Simulation summary

DFT-r2SCAN gives Pt₄IrNi₄ in I4/mmm, tetragonal a unit-cell volume of 240.1 Å³ and a number of formula units Z of 2.

PET-MAD-S 1.6 (machine-learned potential) predicts that trinickel tetrasulfide in C2/m, monoclinic has a unit-cell volume of 201.3 Å³, a number of formula units Z of 2 and a volume per atom of 14.38 Å³.

DFT-r2SCAN gives AgYSe₂ in P4̄2₁m, tetragonal a unit-cell volume of 196.7 Å³ and a number of atoms in the cell of 8.

optB88-vdW predicts that Cu₈AuPd₅ in Amm2, orthorhombic has a unit-cell volume (Z = 2) of 380.4 Å³ and a volume per atom of 13.59 Å³.